Calculated properties

Calculations on ceria (CeO2) (space group Fm-3m) with GGA-PBE yield a formation energy of -3.43 eV per atom. When it is measured, the formation enthalpy is -1089.4 kJ/mol (298 K). With AM05, we obtain for CaPb2SnTe3S (space group #6) (remark: doubtful: it includes the strain energy of another functional's geometry) a formation energy of -0.66 eV per atom. Calculations on Sc6HfZr (space group Pm) (1 + 1 superlattice) with TM (remark: doubtful: it includes the strain energy of another functional's geometry) yield a formation energy of 0.01 eV per atom. With SevenNet-l3i5+D3(BJ) (machine-learned potential), we obtain for C12Cl8N4S2 (space group C2/m) (remark: doubtful: it relaxed to a cell whose proportions differ from the given one's by over 8%) a formation energy of 0.15 eV per atom. Calculations on Co12PdRu3 (space group P-6m2) with GGA-PBEsol yield a formation energy of 0.13 eV per atom. With r2SCAN+rVV10, we obtain for C21H14F2O2 (space group P-1) a formation energy of -0.16 eV per atom. With optB86b-vdW, we obtain for intermetallic TaW2Ru (space group #6) a formation energy of 0.01 eV per atom. With r2SCAN+rVV10, we obtain for thallium mercury gold telluride (TlHgAuTe2) (space group #13) a formation energy of -0.14 eV per atom.